Computed values

Mg4Te3S [P-4m2, #115] by r2SCAN+rVV10 → formation energy -1.2 eV per atom
CaPbSn2S4 [P2/m, #10] by r2SCAN+rVV10 → calculated least direct gap with spin-orbit coupling 0.13 eV
Zn2GeSe4 [I-4, #82] by DFT (r2SCAN) → elastic constant (C16) 2.2 GPa
V3C2(10-10) slab [R-3c, #167], top layer V3C2, then V3C2 by DFT (r2SCAN) → work function 3.8 eV
Li2S2O7 [Pnma, #62] by DFT (r2SCAN) → elastic constant (C44) 22.1 GPa, elastic constant (C55) 19.7 GPa, elastic constant (C66) 18.6 GPa
LaPd4Sb [Cmmm] by DFT (r2SCAN) → field gradient Vzz (La) 9.56 ×10²¹ V/m², field gradient's asymmetry (La) 0.22, quadrupole coupling size (La) 47.6 MHz, highest NQR line (La) 10.2 MHz, field gradient Vzz (Sb) -5.33 ×10²¹ V/m², field gradient's asymmetry (Sb) 0.65
Zn2Hg2SSe2Te [Pmm2] by PBEsol+U → volume 25 Å³ per atom
Sn3Te2Se [P-3m1, #164] by DFT (PBEsol) → lowest optical phonon at the zone centre (negative if imaginary) 28.76 cm⁻¹
MgTiZn2 [P4/mmm], (100) surface, ending in TiZn over MgZn by DFT (r2SCAN) → work function 4.2 eV
Y4IrCu3 [Pmm2, #25] by DFT (r2SCAN) → states at Fermi level with spin-orbit coupling 0.65 per eV per atom, cohesive energy with spin-orbit coupling 4.72 eV/atom
Cd3Zn2S4Se [R3m], -1.5% uniaxial strain along [11-20], other dimensions held by hybrid DFT (HSE06) → calculated band gap 1.7 eV
cubic MgS (100) with an orthorhombic perovskite NdGaO3 (001) overlayer by r2SCAN+rVV10 → work of separation 0.95 J/m², shortest distance across 2.04 Å, interface dipole -0.04 eV
Sr4N2F5 [Immm, #71] by DFT (r2SCAN) → states at the Fermi level per eV per atom of its element (Sr 4d) 0.13, states at the Fermi level per eV per atom of its element (N 2p) 0.52, states at the Fermi level per eV per atom of its element (F 2p) 0.009
Li2SnTeO6 [Pnn2, #34] by DFT (r2SCAN) → spontaneous polarisation 49.2 μC/cm², switching barrier upper bound 103 meV/atom, polar well depth upper bound 103 meV/atom, ideal switching field upper bound 46.9 MV/cm, non-polar reference's energy above the crystal 103 meV/atom
NaCdAs [Pnma, #62] by derived from the RPA on formation and cohesion (on r2SCAN's orbitals) → heat of formation per weight by the RPA 0.661 kJ/g
Li2UO4 [Pnma] by DFT (r2SCAN) → mean on site force constant (Li) 61 N/m, mean on site force constant (U) 658 N/m, mean on site force constant (O) 171 N/m